Calculated properties

- O6 Pu1 Rb3 Tl2 (C2/m): r²SCAN Pu spin moment magnitude (with SOC) 1.06 Bohr magnetons, total spin magnetic moment with spin-orbit coupling 0.96 μB per formula unit
- Ba1 Ge1 O5 Ru1 (C2/c): HSE06 calculated minimum direct band gap 2.06 eV
- Ag1 Au3 S2 (R-3m): r2SCAN+SOC intrinsic S at 900 K -576 μV/K
- La6IrPd5 (Immm): r²SCAN volume-normalized absorption cross section of a small nanosphere in water (400–700 nm) 17 μm²/μm³, volume-normalized absorption cross section of a small nanosphere in water (700–1350 nm) 8.3 μm²/μm³
- Hf1 O5 S1 (Pnma): r2SCAN shifted to the HSE06 gap static index of refraction (electronic only) 1.64, electronic dielectric constant 2.70, optical constant n at 589 nm 1.66, birefringence in the long-wavelength limit 0.062, birefringence value (Δn) at λ = 589 nm 0.068, Abbe coefficient 50
- Gd2 Ir2 La1 Mg3 Pt1 (Amm2): r²SCAN main component V_zz of the EFG tensor at Gd 5.43 ×10²¹ V/m², quadrupole asymmetry parameter for gadolinium 0.93
- Ge1 Se1 Te1 (P1): r2SCAN+rVV10 energy above the convex hull 65 meV/atom, cohesive energy of the solid 3.20 eV/atom, mass per unit volume 5.13 g/cm^3, energy of formation including the spin-orbit interaction -0.108 eV/atom [experimental value: Ge1 Se1 Te1 (β): density = 5.2 g/cm³ (phase obtained by shock compression)]
- Mg1 Pb1 S1 Se1 (P-6m2), neutral antisite Se on the Pb sublattice, relative to the pure elements, supercell of 32 atoms: rVV10 defect formation energy 2.06 eV
- amorphous Si0.39Al0.37B0.24O0.678N0.678: r2SCAN+rVV10 (remark: a learned potential made the glass) mass density ρ_m 2.782 g/cm^3, Young's modulus (Y) 159.625 GPa, average cation coordination number 3.922, mean bond length 1.710 Å, ΔE_f -1.968 eV/atom
- K6 O7 Si2 (P21/c), substitutional B impurity at the Si site, at the chemical potential limit most favorable to the defect: r2SCAN with HSE06 band edges E_form at the VBM (q = +1) 0.71 eV, E_form at the VBM (q = 0) 0.84 eV, E_form at the VBM (q = -1) 3.38 eV
- Bi1 S1 Sb1 Te2 (R3m), electron transport: r2SCAN+SOC (remark: The undoped crystal's own electrons and holes change the coefficient by 10 μV/K or more up to 10¹⁸ per cm³ at 300 K, up to 10¹⁹ at 600 K and up to 10¹⁹ at 900 K, and the second set's often at heavier doping and lower temperature too. Those values hang on the gap, and on giving electrons and holes the same relaxation time. r2SCAN usually makes a gap too narrow. HSE06 gives these bands a gap of 0.05 eV) Seebeck coefficient α for a doping density of 1e+18/cm³ at 600 K -72 μV/K, Seebeck coefficient α for a doping density of 1e+19/cm³ at 600 K -165 μV/K, Seebeck coefficient α for a doping density of 1e+20/cm³ at 600 K -88 μV/K
- Br3 Ce1 F1 (Pmma): r2SCAN+rVV10 minimum Ce–F interatomic distance 2.23 Å, minimum Ce–Br interatomic distance 2.83 Å
- Fe4 Hf1 Zn1 (F-43m): v2-sregTM magnetic moment per atom 0.99 μB/atom
- Ge1 P4 Si1 Zn2 (I-4), antisite Ge on the Zn sublattice, Wyckoff site 2a, x = 0, y = 0, z = 0: r2SCAN with HSE06 band edges (remark: further charges may be stable) full width at half maximum of the emission band at room temperature for hole capture at charge +1 0.28 eV
- TiO2(110) [P42/mnm] covered by CaCN2(01-12): r2SCAN+rVV10 work of separation (WoS) 0.686 J/m2, minimum distance across the interface d_min 1.98 Å, dipole potential step across the interface -0.813 eV
- Co3 La2 Ru1 Si4 (P-4m2): r²SCAN (remark: metallic, and in good metals electrons carry most of the heat) bulk/shear modulus ratio 1.51, longitudinal sound velocity 5.73 km/s, transverse speed of sound 3.40 km/s, average speed of sound 3.76 km/s, Debye temperature 439 K, minimum lattice contribution to the thermal conductivity 1.1 W/(m K)
- Ge5 La4 Si2 (P2/m): r²SCAN Ge 4p orbital occupancy per atom 2.6, mean energy of the filled germanium 4p states measured from the Fermi level -2.81 eV, Si 3p orbital occupancy per atom 2.7, mean energy of the filled silicon 3p states measured from the Fermi level -3.64 eV
- B3 La1 Ni1 O7 (Cmme): r2SCAN+U and HSE06 ω_LO,max 1349 cm-1
- rock-salt TiN (Fm-3m): PBEsol lattice constant a 4.203 Å [experimental value: a = 4.23 Å]
- Ag2 S5 Sr2 Zr1 (C2/m): HSE06+SOC largest principal value of the undoped σ/τ tensor at 600 K 0.00013 ×10¹⁸ per Ω m s, largest principal value of the undoped σ/τ tensor at 900 K 0.010 ×10¹⁸ per Ω m s, undoped conductivity-to-relaxation-time ratio in the second most conductive principal direction at 600 K 3.9e-05 ×10¹⁸ per Ω m s, undoped conductivity-to-relaxation-time ratio in the second most conductive principal direction at 900 K 0.0027 ×10¹⁸ per Ω m s, relaxation-time-normalized conductivity at 600 K (undoped, third-highest principal value) 2.3e-05 ×10¹⁸ per Ω m s, relaxation-time-normalized conductivity at 900 K (undoped, third-highest principal value) 0.0017 ×10¹⁸ per Ω m s
- Al1 Ga1 Hf1 Mg1 O6 (R3): r²SCAN mean atomic volume 10.1 A^3/atom
- Ge5Si2C (P3m1), +1.5% uniaxial strain along [11-20]: SCAN calculated bandgap energy 0.00 eV
- Sc3As2Se (P-3m1), +0.5% uniaxial strain along [11-20]: r²SCAN lattice constant a 3.877 Å, c-axis lattice parameter 9.493 Å, mass per unit volume 4.872 g/cm^3, average distance from each atom to its closest neighbor 2.708 Å, shortest center-to-vertex distance in the Sc coordination polyhedron 2.676 Å, distance from Sc to its farthest first-shell neighbor 2.817 Å
- Ba4 F14 Zn3 (P-62m), p-type transport: r2SCAN+SOC (remark: The holes are so heavy that they may hop rather than move in bands, which the calculation assumes) Seebeck coefficient α for a doping density of 1e+18/cm³ at 900 K 908 μV/K, Seebeck coefficient α for a doping density of 1e+19/cm³ at 900 K 710 μV/K, Seebeck coefficient α for a doping density of 1e+20/cm³ at 900 K 511 μV/K, Seebeck coefficient α for a doping density of 1e+21/cm³ at 900 K 307 μV/K